Computed values

According to DFT-r2SCAN, VUC2 [Pnma] has a longest distance from C to its first shell of neighbours of 2.451 Å.